{"formula": "SrYPd₄In₂", "sg": "#187", "xc": "DFT-r2SCAN", "EFG tensor eigenvalue Vzz for Sr [×10²¹ V/m²]": -6.54, "asymmetry parameter η of the Sr EFG tensor": 0.00, "abs(CQ) for Sr [MHz]": 48.2, "max. NQR freq. (Sr) [MHz]": 8.03, "EFG tensor eigenvalue Vzz for Y [×10²¹ V/m²]": -5.08, "asymmetry parameter η of the Y EFG tensor": 0.00}
{"formula": "MgIn6Sn2", "sg": "P-3m1", "xc": "DFT-r2SCAN", "nearest-neighbour In–Sn distance [Å]": 3.04, "nearest-neighbour Mg–In distance [Å]": 3.23}
{"formula": "LiB₁₃C₂", "sg": "#74", "xc": "DFT-r2SCAN", "dE_g/dP [meV/GPa]": 0.3, "computed derivative of the band gap with respect to ln V [eV]": -0.06, "computed slope of the minimum direct gap vs. ln(V/V0) [eV]": 0.63, "B [GPa]": 206}
{"formula": "AuScSnS₃", "sg": "#62", "xc": "DFT-r2SCAN", "hole polaron coupling constant (Froehlich alpha)": 0.878, "polaronic binding energy of a hole [meV]": 24, "polaronic hole mass [m0]": 0.59, "effective longitudinal optical phonon frequency [meV]": 27}
{"formula": "CuVP2S6", "sg": "P1", "xc": "r²SCAN+rVV10", "C24 [GPa]": -0.1, "C25 [GPa]": 0.8, "C26 [GPa]": 1.7, "C34 [GPa]": -0.2, "C35 [GPa]": 0.6, "C36 [GPa]": -0.8}
{"formula": "LaAgSnTe₃", "sg": "#11", "case": "electrons", "xc": "HSE06 + SOC", "thermoelectric power at 300 K and a carrier density of 1e+18 cm⁻³ [μV/K]": -480, "thermoelectric power at 300 K and a carrier density of 1e+19 cm⁻³ [μV/K]": -290, "thermoelectric power at 300 K and a carrier density of 1e+20 cm⁻³ [μV/K]": -148, "thermoelectric power at 300 K and a carrier density of 1e+21 cm⁻³ [μV/K]": -38}
{"formula": "Cu2Au4ZnIn", "sg": "R-3m", "xc": "DFT-r2SCAN", "Cu 3d partial density of states at the Fermi level per eV per Cu atom": 0.10, "Au 5d partial density of states at the Fermi level per eV per Au atom": 0.072, "Zn 3d partial density of states at the Fermi level per eV per Zn atom": 0.006, "In 5s partial density of states at the Fermi level per eV per In atom": 0.13, "In 5p partial density of states at the Fermi level per eV per In atom": 0.38}
{"formula": "Ca₂In₂S₅", "sg": "#164", "case": "at 300 K", "xc": "r²SCAN+rVV10", "third-order force as a percentage of the second-order force for classical thermal displacements": 21, "four-phonon share of heat-carrying phonon scattering in per cent": 12, "percentage contribution of tunneling to thermal conductivity": 2}
{"formula": "In2Te", "sg": "P-3m1", "xc": "r²SCAN+rVV10", "rigidity modulus [GPa]": 12, "Young's modulus [GPa]": 31}
{"formula": "Ni₅(SeO₃)₄Br₂", "sg": "#2", "case": "at 600 K", "xc": "r²SCAN+U", "κph [W/m·K]": 1.3, "κL (isotopically pure) [W/m·K]": 1.3, "lattice thermal conductivity including grain-boundary scattering (100 nm grains) [W/m·K]": 1.1, "lattice component of thermal diffusivity [mm²/s]": 0.51, "constant-volume heat capacity [MJ/(m³ K)]": 2.61, "heat-capacity-weighted anharmonic linewidth-to-frequency ratio in percent": 5.9}
{"formula": "HfPtSi", "sg": "Pnma", "case": "holes", "xc": "r²SCAN + SOC", "remark": "The undoped crystal's own electrons and holes change the coefficient by 10 μV/K or more up to 10²⁰ per cm³ at 300 K, up to 10²¹ at 600 K and up to 10²¹ at 900 K, and the second set's often at heavier doping and lower temperature too. Those values, of which some even have their sign reversed, hang on the overlap, and on giving electrons and holes the same relaxation time. HSE06 gives these bands no gap", "maximum PF/τ at 300 K [×10¹⁰ W/(m K² s)]": 13, "maximum PF/τ at 600 K [×10¹⁰ W/(m K² s)]": 16, "maximum PF/τ at 900 K [×10¹⁰ W/(m K² s)]": 12}
{"formula": "WTiSe₃Te", "sg": "#156", "xc": "r²SCAN+D3(BJ)", "heat of formation [eV atom⁻¹]": -0.72}
{"formula": "α-cristobalite SiO₂", "sg": "#92", "xc": "r²SCAN shifted to the HSE06 gap", "direct absorption onset at α = 1 μm⁻¹ [eV]": 9.15, "computed absorption onset energy minus bandgap [eV]": 1.65, "direct absorption onset at α = 10 μm⁻¹ [eV]": 9.55, "direct-transition absorption coefficient α(589 nm) [per μm]": 0.00, "ideal solar cell efficiency for a 0.5 μm thick absorber with direct absorption only [%]": 0.0}
{"formula": "GdCo₂Ga₂", "sg": "#139", "xc": "DFT-r2SCAN", "B0 [GPa]": 100}
{"formula": "Fe4AlGeO8", "sg": "Cm", "xc": "DFT-r2SCAN", "net magnetic moment μ [μB/atom]": 0.00}
{"formula": "LaPd₄S₂", "sg": "#136", "xc": "DFT-r2SCAN", "bare Drude plasma energy [eV]": 2.63, "lowest bare plasma energy over all polarisations [eV]": 1.95, "lowest plasmon energy [eV]": 14.76, "solar absorptance αs (opaque) [%]": 53, "luminous transmittance of a 10 nm thick film [%]": 26, "energy width ΔE of the hyperbolic window [eV]": 0.00}